| Compound | Symmetry | Method | Electrons per atom (filled shells, Si 3p) | Band centre from the Fermi level (filled shells, Si 3p) [eV] |
|---|---|---|---|---|
| InBa5Si2 | I4/mcm, #140 | r2SCAN | 4.0 | -1.43 |